Calculated properties

r²SCAN gives BeCO3 (P4122) a bulk modulus of 80 GPa.

GFN1-xTB (tight binding) gives B6NP4As (#156) a bulk modulus of 178 GPa.

r²SCAN predicts that intermetallic IrPt3 (#166) has a bulk modulus of 296 GPa.

r²SCAN gives Hf2RuGe2 (P4/mbm) a bulk modulus of 175 GPa.